Computed values

Formula & Symmetry & System & Functional & Remark & Result \\
\hline
monoclinic S$_{2}$Se$_{4}$Sn$_{2}$Ta & C2/m, No. 12 & +1.5% shear strain between [010] and [100] & DFT-LDA & - & electronic DOS in a window of about ±0.2 eV centered on the Fermi energy 0.223 states/eV per atom \\
tetragonal CrIn$_{2}$Ir$_{2}$NiTi$_{2}$ & P$\bar{4}$m2, No. 115 & - & DFT-LDA & - & electronic DOS in a window of about ±0.2 eV centered on the Fermi energy 0.598 states/eV per atom; spin polarisation of the electronic states near the Fermi level -33.05 %; Hill-averaged shear modulus G$_{H}$ 61.81 GPa; aggregate Young's modulus Y (VRH) 168.8 GPa; stiffness matrix element C11 319.3 GPa; stiffness matrix element C12 115.9 GPa \\
cubic AuNi$_{4}$Ti & F$\bar{4}$3m, No. 216 & at 10 GPa & r2SCAN+rVV10 & - & electronic DOS in a window of about ±0.2 eV centered on the Fermi energy 0.584 states/eV per atom \\
monoclinic Nb$_{2}$NiPt & P2/m, No. 10 & -0.75% biaxial strain in the (001) plane & SCAN+rVV10 & - & electronic DOS in a window of about ±0.2 eV centered on the Fermi energy 0.933 states/eV per atom \\
trigonal GeMn$_{2}$Rh$_{3}$ & P$\bar{3}$m1, No. 164 & - & HSE & - & electronic DOS in a window of about ±0.2 eV centered on the Fermi energy 0.163 states/eV per atom; spin polarisation of the electronic states near the Fermi level 6.13 %; largest local magnetic moment (spin contribution) 4.175 μB \\
NbAlN & P4/nmm & - & HSE & - & electronic DOS in a window of about ±0.2 eV centered on the Fermi energy 0.297 states/eV per atom \\
hexagonal GeMn$_{2}$ & P$\bar{6}$2m, No. 189 & - & AM05+SOC & - & electronic DOS in a window of about ±0.2 eV centered on the Fermi energy 0.589 states/eV per atom; largest local magnetic moment (spin contribution) 2.957 μB; magnitude of the largest atomic orbital magnetic moment 0.015 μB \\
TiAg & P4/mmm & - & r²SCAN & - & electronic DOS in a window of about ±0.2 eV centered on the Fermi energy 1.269 states/eV per atom; avg. Fermi velocity v$_{F}$ 3.771 10⁵ m/s \\
tetragonal AgAl$_{2}$Zr & P4/mmm, No. 123 & - & DFT-LDA & - & electronic DOS in a window of about ±0.2 eV centered on the Fermi energy 0.383 states/eV per atom; avg. Fermi velocity v$_{F}$ 5.823 10⁵ m/s \\
tetragonal MgPSn(100) slab & P4/nmm, No. 129 & 13.1 Å film & GGA-PBEsol & doubtful & electronic DOS in a window of about ±0.2 eV centered on the Fermi energy 0.301 states/eV per atom \\
tetragonal AlMoRh$_{2}$ & P4/mmm, No. 123 & - & HSE & doubtful: the average over energy may be far from the value at the Fermi level itself, and can even change the other way & electronic DOS in a window of about ±0.2 eV centered on the Fermi energy 0.219 states/eV per atom; avg. Fermi velocity v$_{F}$ 8.369 10⁵ m/s \\
Sc3Sn & P63/mmc & - & HSE & - & electronic DOS in a window of about ±0.2 eV centered on the Fermi energy 1.195 states/eV per atom \\